First-principles data

[r²SCAN] Sr3TiGe2O9 [P-3m1], at 300 kelvin: κL ∥ a (within one 100 nm grain) = 6.7 W/(m K), b-axis κph within one 100 nm crystallite = 6.7 W/(m K), intragrain lattice thermal conductivity along c for a grain size of 100 nm = 6.2 W/(m K)
[r²SCAN with spin–orbit coupling] NiPt [Cmcm]: orbital magnetic moment of platinum with spins along c = 0.090 μB, Pt orbital moment for magnetization along the b axis = 0.084 μB
[r²SCAN+rVV10] Sr3Ag2Bi4 [C2/m]: electron occupation of the 4d subshell per silver atom = 9.9, EF-referenced center of mass of the occupied Ag 4d partial DOS = -5.20 eV, electron occupation of the 6s subshell per bismuth atom = 1.9, EF-referenced center of mass of the occupied Bi 6s partial DOS = -11.13 eV, electron occupation of the 6p subshell per bismuth atom = 4.2, EF-referenced center of mass of the occupied Bi 6p partial DOS = -2.51 eV
[r²SCAN-L] VMoNbS6 [Cm], 2D sheet, 1 ML: surface IP = 5.9 eV
[r²SCAN+rVV10] KCeVS4 [P21/m]: EF-referenced center of mass of the occupied V 3d partial DOS = -3.09 eV, electron occupation of the 3p subshell per sulfur atom = 4.7, EF-referenced center of mass of the occupied S 3p partial DOS = -3.30 eV
[r²SCAN] LaPd4In2 [I4/mmm]: modulus of rigidity (G) = 32.6 GPa, Young's modulus E = 89.5 GPa, Poisson ratio (ν) = 0.37, crystallographic density Dx = 9.78 g/cm^3, bulk modulus B = 116 GPa, universal anisotropy index (5G_V/GR + KV/KR − 6) = 0.17
[r²SCAN] Eu2IrH5 [I4mm]: computed minimum direct energy gap = 0.19 eV, computed band gap with SOC = 0.00 eV
[MACE-MPA-0 (machine-learned potential)] TlPtF3 [Pm-3m]: lowest q = 0 optical phonon frequency ν_opt (minus sign if imaginary) = 38.55 cm-1
[r²SCAN] Y6Ni2N [P21/c] (remark: metallic, and in good metals electrons carry most of the heat): B/G ratio = 2.41, longitudinal sound velocity = 4.40 km s⁻¹, sound velocity vT (shear mode) = 2.28 km s⁻¹, Debye velocity = 2.55 km s⁻¹, Debye temperature = 266 K, minimal lattice thermal conductivity (k_min) = 0.61 W/(m K)
[r²SCAN+rVV10 shifted to the HSE06 gap] K3GdP2 [Ibam]: refractive index na at 589 nm = 2.63, refractive index along the b axis at 589 nm = 2.73, nc(589 nm) = 2.90
[r²SCAN] Tb2MgPd2 [P4/mbm]: interband part of Im ε(ω) at a photon energy of 0.5 eV = 68, interband part of Im ε(ω) at a photon energy of 0.75 eV = 48, interband part of Im ε(ω) at a photon energy of 1 eV = 50, interband part of Im ε(ω) at a photon energy of 1.25 eV = 28, interband part of Im ε(ω) at a photon energy of 1.5 eV = 21, interband part of Im ε(ω) at a photon energy of 2 eV = 13
[r²SCAN+rVV10 shifted to the HSE06 gap] RbEuAsS3 [P21/c]: computed absorption onset energy minus bandgap = 0.02 eV, absorption threshold for vertical transitions at α = 10 μm⁻¹ = 2.23 eV, direct optical absorption coefficient α at λ = 589 nm = 2.0 per μm, ideal solar cell efficiency η (thickness L = 0.5 μm, direct absorption) = 20.6 %
[r²SCAN] BaSr3Zr4O12 [Pm] (remark: without LO-TO splitting): highest phonon wavenumber at q = 0 (without LO–TO splitting) = 791 cm-1
[r²SCAN with HSE06 band edges] ordered Ba0.5Sr0.5CuSeF [P4mm], vacancy on the F sublattice, at the chemical potential limit most favorable to the defect: E_form (EF at midgap) = 2.04 eV
[r²SCAN+rVV10 shifted to the HSE06 gap] Ra2OCl2 [Ibam]: absorption threshold for vertical transitions at α = 1 μm⁻¹ = 4.49 eV, computed absorption onset energy minus bandgap = 0.23 eV, absorption threshold for vertical transitions at α = 10 μm⁻¹ = 5.92 eV, direct optical absorption coefficient α at λ = 589 nm = 0.00 per μm, ideal solar cell efficiency η (thickness L = 0.5 μm, direct absorption) = 0.0 %
[r²SCAN+U] AgMoF6 [P-1]: saturation magnetization = 0.094 T